Simulation summary

DFT (r2SCAN) predicts that intermetallic Ti3In2Ga in Cmmm has an electrons per atom (filled shells, Ga 4s) of 1.1, a band centre from the Fermi level (filled shells, Ga 4s) of -6.78 eV, an electrons per atom (filled shells, Ga 4p) of 2.5 and a band centre from the Fermi level (filled shells, Ga 4p) of -3.09 eV.
DFT (r2SCAN) gives dhcp Co a largest atomic moment of 1.92 μB, a magnetisation of 1.94 T, a size of the spin polarisation at Fermi level of 59 % and a lead of parallel spins over the best other order of 148 meV per magnetic atom. In experiments on Co (hcp, P63/mmc), the saturation magnetisation is 1.817 T. In experiments on Co (phase not stated), the ordered moment is 1.71 μB (for Co, net of 3d and 4s parts, neutron diffraction).
DFT (r2SCAN) gives D019 WIr3 in P63/mmc a shear modulus of 209 GPa and a Young's modulus of 531 GPa.
r2SCAN+rVV10 predicts that Ge3Br5F in Cm has an energy above hull of 72 meV/atom, a cohesive energy of 3.04 eV/atom and a density of 3.85 g/cm³.
r2SCAN, from the Fermi surface predicts that TiIr in P4/mmm has a mean plasma frequency of 6.19 eV.
DFT (r2SCAN) predicts that Sr2Pt4Sn3Ge in P-4m2 has an interband ε2 (0.5 eV) of 46, an interband ε2 (0.75 eV) of 60, an interband ε2 (1 eV) of 44, an interband ε2 (1.25 eV) of 27, an interband ε2 (1.5 eV) of 21 and an interband ε2 (2 eV) of 12.
hybrid DFT (HSE06) gives Cs2PoOF4 in Cmcm a calculated band gap of 6.3 eV.
r2SCAN with spin–orbit coupling predicts that conduction-band electrons in magnesium niobium oxide MgNb2O6 in P42/mnm has a Seebeck coefficient at 600 K (doping 1e+18 per cm³) of -735 μV/K, a Seebeck coefficient at 600 K (doping 1e+19 per cm³) of -536 μV/K, a Seebeck coefficient at 600 K (doping 1e+20 per cm³) of -338 μV/K and a Seebeck coefficient at 600 K (doping 1e+21 per cm³) of -143 μV/K.
r2SCAN+U gives FeGaTeO6 in P-31c a field gradient Vzz (Te) of 2.83 ×10²¹ V/m², a field gradient's asymmetry (Te) of 0.00, a field gradient Vzz (O) of -11.2 ×10²¹ V/m², a field gradient's asymmetry (O) of 0.84, a quadrupole coupling size (O) of 6.96 MHz and a highest NQR line (O) of 1.89 MHz.
DFT (r2SCAN) predicts that a (211) slab of intermetallic Th2Ag in I4/mcm (top layer Ag, then Th) has an outer atoms move out from slab middle (Ag) of 0.00 Å.
DFT (r2SCAN) gives intermetallic YZn6Ga2 in P4/mmm a bulk modulus of 87 GPa.
r2SCAN+rVV10 gives CaY2Po4 in P2/m a mean Bader basin volume (Ca) of 15.1 Å³, a mean Bader basin volume (Y) of 17.2 Å³ and a mean Bader basin volume (Po) of 51.2 Å³.
MACE-MPA-0 (machine-learned potential) predicts that Nb3TaC3 in R3m (remark: without LO-TO splitting) has a highest zone-center phonon of 624 cm⁻¹.
hybrid DFT (HSE06) predicts that Li2SiSe3 in Cmc21 has a calculated band gap of 3.3 eV.
vdW-DF-C09 predicts that Ruddlesden–Popper Cs3Cd2Cl7 has a calculated smallest direct gap of 2.867 eV.
Boltzmann equation in PET-MAD, on a structure that the potential relaxed and DFT didn't gives Ag2ZnSiSe4 in I-4 (temperature: 300, grain: 20) a mean lattice thermal conductivity at 300 K by the Boltzmann equation in a learned potential of 0.53 W/(m K), a lattice thermal conductivity in its best direction at 300 K by the Boltzmann equation in a learned potential of 0.58 W/(m K), a lattice thermal conductivity in its worst direction at 300 K by the Boltzmann equation in a learned potential of 0.44 W/(m K), a ratio of the best direction's lattice thermal conductivity to the worst's at 300 K by the Boltzmann equation in a learned potential of 1.33, a mean lattice thermal conductivity with one isotope of each element at 300 K by the Boltzmann equation in a learned potential of 0.54 W/(m K) and a mean width of the phonons, as a share of their frequency, at 300 K by the Boltzmann equation in a learned potential of 5.88 %.
DFT (r2SCAN) predicts that RhPtCuGa in F-43m has a bulk modulus of 217 GPa.
DFT (r2SCAN) predicts that intermetallic BaIrGa3 in Pm-3m has a unscreened plasma energy of free electrons of 2.37 eV, a lowest plasmon of 12.78 eV, a sunlight absorbed by an opaque piece of 56 %, a daylight through a 10 nm film of 29 % and a mean interband ε2 from 800 to 2500 nm of 16.
HSE06+D3 predicts that NaCl-type BaPo has a calculated band gap of 1.9 eV.
B3LYP predicts that zinc-blende AlP in F-43m has a calculated least direct gap of 4.38 eV. In experiments on it, the smallest direct gap is 3.6 eV (cubic, 4.2 K, at Γ point).
DFT (PBEsol) predicts that a neutral Vac_O center (site 1 of 2) in titanium vanadium oxide TiVO3 in R32 (40-atom cell, from the pure elements) (remark: not the ground state) has a formation energy of 5.7 eV.
r2SCAN+U shifted to the HSE06 gap gives Li3Ni3IO8 in R-3m a calculated onset above band gap of 0.91 eV, an onset of direct absorption at 10 per μm of 5.23 eV, a direct absorption at 589 nm of 0.00 per μm and an efficiency of an ideal solar cell 0.5 μm thick by direct absorption of 1.6 %.
r2SCAN+rVV10 with HSE06 band edges gives cubic MgO (100) deposited on cubic NiO (100) a valence offset (film less substrate) of -1.21 eV and a conduction offset (film less substrate) of 0.86 eV.
r2SCAN+rVV10 with HSE06 band edges gives a film of cubic NdCd (110) on tetragonal InGaSb2 (100) [zincblende (110)] (remark: this method failed a lab check: a barrier's change between two metals on one substrate; 4f levels left out) an electron barrier of -0.11 eV and a hole barrier of 0.22 eV.